Computed values

When Sm2Mn3Sb4S12 [No. 12] is calculated with BEEF-vdW, the formation enthalpy is -0.8 eV per atom.

We ran r2SCAN on LaPt6Ga4 [P-6m2] and found that its Pt–Ga nearest-neighbor distance is 2.52 angstrom and its La–Pt nearest-neighbor distance is 3.20 angstrom.

When the Mössbauer hyperfine parameters of 155Gd in CsGdCoO3 [No. 63] is calculated with r2SCAN, the isomer shift δ at the Gd site referred to a source embedded in SmPd3 is 0.51 mm/s, the e²qQ for Gd is 9.42 mm/s, the zz component of the Gd electric-field-gradient tensor in its principal axis system is 21.4 ×10²¹ V/m² and the gadolinium electric field gradient (EFG) asymmetry parameter is 0.61.

We ran r2SCAN+U+rVV10 shifted to the HSE06 gap on KCu2MoCl8 [P-1] and found that its refractive index n (λ → ∞) is 2.38, its high-frequency dielectric constant ε_∞ is 5.68, its refractive index at 589 nm is 1.81, its birefringence in the long-wavelength limit is 0.459, its birefringence value (Δn) at λ = 589 nm is 0.339 and its direct optical absorption onset E_onset at 1 μm⁻¹ is 0.69 eV.

We ran r2SCAN+rVV10 on monoclinic LuTaO4(11-1) covered by tetragonal Co2B(110) and found that its shortest nearest-neighbour distance across the interface is 1.92 angstrom and its interface dipole is 0.19 eV.

We ran r2SCAN+rVV10 on CaFeC [No. 129] and found that its G is 40.4 GPa, its elastic modulus is 100 GPa, its transverse contraction ratio is 0.24, its mass per unit volume is 3.73 g/cc, its bulk modulus (K) is 61.2 GPa and its A_U is 2.3.

We ran MS-PBEl on FeS [No. 194] and found that its density of states within about 0.2 eV of the Fermi energy is 0.709 states/eV per atom.

When BaZnAg2Ga [No. 107] is calculated with AM05, the cell volume per atom is 23 Å³/atom.